Computed values

According to r2SCAN+rVV10, trigonal ordered CrS₁.₅Se₀.₅ in #156 (+1% biaxial strain in the (0001) plane, other dimensions held) has a ΔE vs. the undeformed cell of 2.620 meV/atom and a mean biaxial stress (tension positive) of 2.499 GPa.

According to PBEsol, rhombohedral Rb₃SbF₆ in #146 (+2% biaxial strain in the (0001) plane) has a ΔE vs. the undeformed cell of 2.418 meV/atom and a mean biaxial stress (tension positive) of 1.114 GPa.

At the GFN1-xTB (tight binding) level, orthorhombic GaAl₂P₃ in #44 (+2% uniaxial strain along [100], other dimensions held) shows a ΔE vs. the undeformed cell of 3.323 meV/atom and a tension-positive uniaxial stress of 2.412 GPa.

According to r2SCAN, monoclinic ordered AlP₀.₆₂₅Sb₀.₃₇₅ in #6 (+2.25% biaxial strain in the (010) plane, other dimensions held) has a ΔE vs. the undeformed cell of 12.86 meV/atom and a mean biaxial stress (tension positive) of 3.721 GPa.

According to rigid-ion Morse (force field), rock-salt ZnO in Fm-3m (+5.4% shear strain between [110] and [001]) has a ΔE vs. the undeformed cell of 10.19 meV/atom and a σ_shear of 6.682 GPa.

At the BEEF-vdW level, rocksaline MgMoN₂ (-1% uniaxial strain along [0001]) shows a ΔE vs. the undeformed cell of 1.584 meV/atom and a tension-positive uniaxial stress of -4.975 GPa.

At the PET-OMAD-S (machine-learned potential) level, trigonal carborundum in #156 (+2% uniaxial strain along [1-100]) shows a ΔE vs. the undeformed cell of 5.676 meV/atom and a tension-positive uniaxial stress of 8.704 GPa.

At the r2SCAN-L level, tetragonal LuGa₂Al₂ in #139 (+1% biaxial strain in the (001) plane) (remark: doubtful) shows a ΔE vs. the undeformed cell of 1.486 meV/atom.

According to MACE-MPA-0 (machine-learned potential), monoclinic strontium superoxide in #15 (+3.6% shear strain between [100] and [010]) (remark: doubtful: it relaxed to a cell whose proportions differ from the given one's by over 8%) has a ΔE vs. the undeformed cell of 0.518 meV/atom and a σ_shear of 0.377 GPa.

According to r2SCAN, trigonal U₄ReOsAl₆ in #164 (+3% uniaxial strain along [0001]) (remark: doubtful) has a ΔE vs. the undeformed cell of 9.234 meV/atom and a tension-positive uniaxial stress of 5.221 GPa.

At the PET-MAD-S 1.6 (machine-learned potential) level, monoclinic Ba₂Sr₄N₃H₃ in #12 (+1.5% biaxial strain in the (010) plane, other dimensions held) shows a ΔE vs. the undeformed cell of 2.333 meV/atom and a mean biaxial stress (tension positive) of 1.171 GPa.

At the SevenNet-l3i5 (machine-learned potential) level, tetragonal SrAgO₂ in #123 (+0.8% uniaxial strain along [001]) shows a ΔE vs. the undeformed cell of 0.365 meV/atom and a tension-positive uniaxial stress of 0.939 GPa.

At the optB88-vdW level, trigonal mercury(II) telluride in #154 (-2% biaxial strain in the (11-20) plane) shows a ΔE vs. the undeformed cell of 4.115 meV/atom and a mean biaxial stress (tension positive) of -1.046 GPa.

According to PET-OMat-S (machine-learned potential), InAl4P4Sb in R3m (+3% uniaxial strain along [11-20]) has a ΔE vs. the undeformed cell of 5.758 meV/atom and a tension-positive uniaxial stress of 2.615 GPa.

At the SevenNet-0+D3(BJ) (machine-learned potential) level, tetragonal KRb₃Sr₄Bi₄ in #107 (+2.4% biaxial strain in the (001) plane) (remark: doubtful: it relaxed to a cell whose proportions differ from the given one's by over 8%) shows a ΔE vs. the undeformed cell of 4.442 meV/atom and a mean biaxial stress (tension positive) of 0.637 GPa.

According to r2SCAN+rVV10, CsAgMgTe2 in I-4m2 (+1.5% uniaxial strain along [100]) has a ΔE vs. the undeformed cell of 1.019 meV/atom and a tension-positive uniaxial stress of 0.673 GPa.

According to rVV10, 2H-tungsten(IV) selenide in #194 (+6.75% shear strain between [1-100] and [11-20]) has a ΔE vs. the undeformed cell of 20.99 meV/atom and a σ_shear of 4.633 GPa.

At the PBEsol level, Ga2AlN2P in Imm2 (+0.8% biaxial strain in the (001) plane) shows a ΔE vs. the undeformed cell of 0.904 meV/atom and a mean biaxial stress (tension positive) of 1.512 GPa.

According to r2SCAN+D3(BJ)-ATM, columbite titanium(IV) oxide (+2.4% uniaxial strain along [010]) has a ΔE vs. the undeformed cell of 3.946 meV/atom and a tension-positive uniaxial stress of 5.126 GPa.

At the r2SCAN level, monoclinic Y₃Sc₂InN₆ in #12 (+3.6% uniaxial strain along [010]) shows a ΔE vs. the undeformed cell of 13.10 meV/atom and a tension-positive uniaxial stress of 8.260 GPa.

According to CHGNet 0.3.0 (machine-learned potential), M-niobia (-2% uniaxial strain along [110]) has a ΔE vs. the undeformed cell of 4.044 meV/atom and a tension-positive uniaxial stress of -4.409 GPa.

According to PET-OMat-S (machine-learned potential), orthorhombic NdNi₄Cu in #65 (+0.75% biaxial strain in the (001) plane) has a ΔE vs. the undeformed cell of 1.173 meV/atom and a mean biaxial stress (tension positive) of 1.737 GPa.

According to PBEsol, orthorhombic Na₂FeC₅N₆H₄O₃ in #58 (-1% biaxial strain in the (001) plane) has a ΔE vs. the undeformed cell of 0.229 meV/atom and a mean biaxial stress (tension positive) of -0.229 GPa.

According to PBEsol, Sc2Se3 in Immm (+1% uniaxial strain along [010], other dimensions held) has a ΔE vs. the undeformed cell of 1.001 meV/atom and a tension-positive uniaxial stress of 1.521 GPa.

At the PET-MAD-S 1.6+D3(BJ) (machine-learned potential) level, monoclinic Cu₂In₂S₃Te in #5 (+3.6% shear strain between [100] and [010]) shows a ΔE vs. the undeformed cell of 3.248 meV/atom and a σ_shear of 1.238 GPa.

According to r2SCAN, stannite copper cadmium germanium selenide in #121 (-1.2% biaxial strain in the (001) plane) has a ΔE vs. the undeformed cell of 1.511 meV/atom and a mean biaxial stress (tension positive) of -0.886 GPa.

According to r2SCAN, monoclinic Ag₂CdGeSe₃Te in #8 (-0.5% uniaxial strain along [100]) has a ΔE vs. the undeformed cell of 0.104 meV/atom and a tension-positive uniaxial stress of -0.223 GPa.

According to CHGNet 0.3.0 (machine-learned potential), trigonal YAgSeS in #156 (+0.5% biaxial strain in the (0001) plane) has a ΔE vs. the undeformed cell of 0.168 meV/atom and a mean biaxial stress (tension positive) of 0.207 GPa.

At the Stillinger-Weber (force field) level, wurtzite ZnS in P63mc (-1% biaxial strain in the (10-10) plane) shows a ΔE vs. the undeformed cell of 1.285 meV/atom and a mean biaxial stress (tension positive) of -1.070 GPa.

At the PBEsol level, cubic Fe₃Ge in #225 (+1% biaxial strain in the (110) plane) (remark: doubtful) shows a ΔE vs. the undeformed cell of 2.832 meV/atom.

At the LDA level, rhombohedral trizirconium tetranitride in #166 (+1.6% biaxial strain in the (0001) plane, other dimensions held) shows a ΔE vs. the undeformed cell of 11.16 meV/atom and a mean biaxial stress (tension positive) of 9.078 GPa.

According to CHGNet 0.3.0 (machine-learned potential), FeB in Cmcm (+1% uniaxial strain along [010]) has a ΔE vs. the undeformed cell of 0.327 meV/atom and a tension-positive uniaxial stress of 1.210 GPa.